First-principles data

r²SCAN predicts that NaGeB3 (Cm) has an E_hull (compound itself excluded from the hull) of 28 meV per atom. r2SCAN+rVV10 predicts that HgTi2N2Cl4 (P21/c) has an E_hull (compound itself excluded from the hull) of 37 meV per atom. r²SCAN gives Al2Tc3MoB4 (Amm2) an E_hull (compound itself excluded from the hull) of -17 meV per atom and a DOS at EF of 0.29 per eV per atom. r2SCAN+U gives CoLiPO4 (P21) an E_hull (compound itself excluded from the hull) of 19 meV per atom. r²SCAN predicts that RbZnSb (P63/mmc) has an E_hull (compound itself excluded from the hull) of -101 meV per atom. r2SCAN+rVV10 gives SnCaSiS4 (Pnma) an E_hull (compound itself excluded from the hull) of 41 meV per atom and an E_coh per atom of 4.42 eV per atom. r²SCAN predicts that SnPtRhYSi (P4/nmm) has an E_hull (compound itself excluded from the hull) of 4 meV per atom and a DOS at EF of 0.35 per eV per atom. r²SCAN predicts that CdKRbSiS4 (I-4) has an E_hull (compound itself excluded from the hull) of 28 meV per atom.